{"compound": "CeZrNi₄", "space_group": "F4̄3m", "method": "SevenNet-0 (machine-learned potential)", "volume of the unit cell (Z = 4) [Å³]": 352.7}
{"compound": "B₂CS", "space_group": "I4̄2d", "method": "r2SCAN", "volume of the unit cell (16 atoms) [Å³]": 141.1}
{"compound": "CsTiSe₃", "space_group": "P1̄", "method": "r2SCAN+rVV10", "volume of the unit cell [Å³]": 307.8, "number of atoms in the cell": 10, "volume per atom [Å³]": 30.78}
{"compound": "LaYO₃", "space_group": "P2₁/m", "method": "PBE", "volume of the unit cell (10 atoms) [Å³]": 151.4}
{"compound": "CsRbSr₂Cl₆", "space_group": "Cmmm", "method": "rev-vdW-DF2", "volume of the unit cell [Å³]": 684.2, "number of atoms in the cell": 20}
{"compound": "VWSi4", "space_group": "C2/m", "method": "PBE", "volume of the unit cell [Å³]": 159.9, "number of formula units Z": 2}
{"compound": "Mg₄Sn₃GeN₈", "space_group": "P1", "method": "PET-OMAD-S (machine-learned potential)", "volume of the unit cell [Å³]": 214.1, "number of formula units Z": 1, "volume per atom [Å³]": 13.38}
{"compound": "BaBiO3", "space_group": "Pm-3m", "method": "PBEsol", "volume of the unit cell [Å³]": 82.60, "number of formula units Z": 1}
{"compound": "Ga3B2Sb5", "space_group": "R3m", "method": "PBEsol", "volume of the unit cell (hexagonal axes) [Å³]": 720.6, "number of formula units Z": 3}
{"compound": "Hg₃S₂Se", "space_group": "Pmn2₁", "method": "LDA", "volume of the unit cell [Å³]": 310.2, "number of atoms in the cell": 12}
{"compound": "Pt₂B", "space_group": "P6₃/mmc", "method": "r2SCAN", "volume of the unit cell (Z = 2) [Å³]": 76.68, "volume per atom [Å³]": 12.78}
{"compound": "Fe₃CoPtNi", "space_group": "P3m1", "method": "MACE-MPA-0 (machine-learned potential)", "volume of the unit cell [Å³]": 74.75, "number of atoms in the cell": 6}